r²SCAN run on Mo8Cr (I4/mmm) finished: energy of formation = 0.1 eV/atom